{"formula": "cesium hafnium iodide (Cs2HfI6)", "sg": "Fm-3m, #225", "case": "conduction electrons", "xc": "HSE06 + spin-orbit coupling", "largest ratio of power factor to scattering time at 300 K [×10¹⁰ W/(m K² s)]": 20, "largest ratio of power factor to scattering time at 600 K [×10¹⁰ W/(m K² s)]": 27, "largest ratio of power factor to scattering time at 900 K [×10¹⁰ W/(m K² s)]": 28}
{"formula": "Ba4Hf3O10", "sg": "I4/mmm, #139", "case": "at p = 4 GPa", "xc": "r²SCAN+D3(BJ)", "min. optical phonon freq. at Γ (imag. as negative) [cm^-1]": 52.31, "direction-averaged optical dielectric constant": 4.237, "n_avg (long-wavelength limit, mean over directions)": 2.058, "optical anisotropy Δn (ne − no)": 0.013}
{"formula": "ordered YMg0.5Zn0.5", "sg": "P4/mmm, #123", "xc": "DFT (r2SCAN)", "bulk modulus K [GPa]": 52}
{"formula": "Na2InNpCl8", "sg": "P-1, #2", "xc": "r²SCAN+rVV10", "me* (DOS) [mₑ]": 0.48, "Nc at 300 K [cm⁻³]": 8.4e+18, "separation between the lowest conduction band and the next one of the same spin [eV]": 0.61, "ΔE from CBM to opposite-spin CBM [eV]": 0.13, "hole mass [mₑ]": 38, "mdh* [mₑ]": 10}
{"formula": "CaCoOsO6", "sg": "P312, #149", "xc": "r²SCAN+U", "cell volume per atom [Å^3/atom]": 12.0}
{"formula": "FeV4O12", "sg": "P1, #1", "xc": "r²SCAN+U shifted to the HSE06 gap", "calculated optical absorption onset relative to Eg [eV]": 0.14, "direct optical absorption coefficient α at λ = 589 nm [per μm]": 0.00, "ideal solar cell efficiency for a 0.5 μm thick absorber with direct absorption only [%]": 6.7}
{"formula": "HfZr2NiPd3As4", "sg": "Pm, #6", "xc": "DFT (r2SCAN)", "mean Hf Bader volume [Å³]": 13.9, "mean Zr Bader volume [Å³]": 13.9, "mean Ni Bader volume [Å³]": 13.2, "mean Pd Bader volume [Å³]": 18.5, "mean As Bader volume [Å³]": 21.1}
{"formula": "Bi2MgHfO6", "sg": "R3, #146", "case": "300 K", "xc": "DFT (r2SCAN)", "ω at 50% κph accumulation (100 nm grains) [cm^-1]": 46, "ω at 90% κph accumulation (100 nm grains) [cm^-1]": 185}
{"formula": "KLiICl", "sg": "P3m1", "xc": "r²SCAN shifted to the HSE06 gap + spin-orbit coupling", "refractive index perpendicular to the c axis at 589 nm": 1.71, "index of refraction for c-polarized light (589 nm)": 1.67}
{"formula": "ScHSe", "sg": "P-6m2", "xc": "DFT (r2SCAN)", "bulk-to-shear modulus ratio": 1.30, "speed of sound (longitudinal) [km s⁻¹]": 6.34, "transverse speed of sound [km s⁻¹]": 3.91, "average speed of sound [km s⁻¹]": 4.31, "Debye temperature θD [K]": 534, "lower limit of lattice thermal conductivity [W m-1 K-1]": 1.4}
{"formula": "Cs2NaFeF6", "sg": "Fm-3m, #225", "xc": "GW (G₀W₀@r²SCAN)", "calculated band gap [eV]": 6.97}
{"formula": "α-GaPO4", "sg": "P3121", "xc": "DD-r²SCANH with spin-orbit coupling", "DD-r2SCANH minimum direct gap minus fundamental gap [eV]": 0.12}